First-principles data

[r²SCAN] tetragonal MnFeNi₆ (No. 123): energy above hull (E_hull) = 0.0 meV per atom, cohesive energy (E_coh) = 4.65 eV/atom, total density of states (TDOS) at EF = 0.43 per eV per atom, bare Sommerfeld coefficient = 8.00 mJ/(mol K²), theoretical density = 8.73 g/cm^3
[PBEsol+DMFT] VS2 (P-6m2): Sommerfeld coefficient γ = 11.709 mJ/(mol K²)
[r²SCAN] CrRh4Pt (Pmmm): energy above hull (E_hull) = 72 meV per atom, cohesive energy (E_coh) = 5.24 eV/atom, total density of states (TDOS) at EF = 1.16 per eV per atom, bare Sommerfeld coefficient = 16.50 mJ/(mol K²), theoretical density = 13.13 g/cm^3, formation energy with SOC = -0.088 eV/atom
[a learned potential, harmonic, on a structure that the potential relaxed and DFT didn't] tetragonal Zn₃BeS₄ (No. 121): upper edge divided by lower edge of the lowest-frequency gap in the phonon spectrum computed with a machine-learning force field (1 without a gap) = 1.24, ZPE (MLIP) = 49.1 meV per atom, vibrational entropy at 298 K by a learned potential = 201.6 J/(mol K)
[r²SCAN] orthorhombic Pd₂As (No. 38): energy above hull (E_hull) = 62 meV per atom, cohesive energy (E_coh) = 4.00 eV/atom, total density of states (TDOS) at EF = 0.50 per eV per atom, bare Sommerfeld coefficient = 3.57 mJ/(mol K²), theoretical density = 10.01 g/cm^3 [experimental value: Pd2As (palladoarsenide, P2/m): density 10.42 g/cm³ (calculated from X-ray cell)]
[PBEsol+DMFT] orthorhombic PrNiON (No. 47): Sommerfeld coefficient γ = 5.748 mJ/(mol K²)
[r²SCAN] orthorhombic La₂IrPdGe₄ (No. 38): energy above hull (E_hull) = 2 meV per atom, cohesive energy (E_coh) = 5.21 eV/atom, total density of states (TDOS) at EF = 0.48 per eV per atom, bare Sommerfeld coefficient = 9.12 mJ/(mol K²), theoretical density = 8.57 g/cm^3, formation energy with SOC = -0.885 eV/atom
[r2SCAN+DMFT at 600 K with a fixed double counting] tetragonal NiZn₃ (No. 139): minimum of the magnetic-ion character at the VBM and at the CBM (DMFT, 0 if gapless or if the gap is set by a wide band) = 0.00 %, electronic heat capacity coefficient by DMFT = 2.52 mJ/(mol K²)
[r2SCAN+rVV10] Ag2GeTe3 (Imm2): energy above hull (E_hull) = 21 meV per atom, cohesive energy (E_coh) = 3.03 eV/atom, total density of states (TDOS) at EF = 0.17 per eV per atom, bare Sommerfeld coefficient = 2.40 mJ/(mol K²), theoretical density = 6.03 g/cm^3, formation energy with SOC = -0.042 eV/atom
[r²SCAN] W₀.₇₁Ni₀.₂₉ glass (remark: a learned potential made the glass; some cells are partly ordered): total density of states (TDOS) at EF = 0.77 per eV per atom, bare electronic specific heat coefficient = 2.2 ×10⁻⁴ k_B/K per atom
[r²SCAN] tetragonal Fe₃Rh (No. 123): energy above hull (E_hull) = 12 meV per atom, cohesive energy (E_coh) = 5.01 eV/atom, total density of states (TDOS) at EF = 0.31 per eV per atom, bare Sommerfeld coefficient = 2.88 mJ/(mol K²), theoretical density = 8.90 g/cm^3
[PET-OMAD-S (machine-learned potential)] rhombohedral ScInSe₂ (No. 166): lowest optical phonon frequency at Γ (imaginary shown as negative) = 53.15 cm-1, average linear CTE at room temperature = 20.12 ppm/°C, linear thermal expansivity normal to the c-axis at room temperature = 10.55 ppm/°C, linear expansion coefficient α∥c at room temperature = 39.28 ppm/°C, mode-averaged Grüneisen parameter at room temperature = 1.602, heat capacity at room temperature under constant pressure = 99.12 J/(mol K)